First-principles data

* monoclinic silicon disulfide (space group P21/c, no. 14): r²SCAN+rVV10 hole effective mass along [010] 1.4 m0, hole effective mass at 4 degrees from the crystallographic c direction 2.0 m0, hole eff. mass (4° from bc-plane normal) 4.9 m0
* triclinic C4H8AgFN8 (space group P-1, no. 2): r²SCAN+rVV10 hole eff. mass (5° from bc-plane normal) 2.0 m0, hole effective mass at 23° from the b axis 8.3 m0, m*h (13° off [011]) 9.7 m0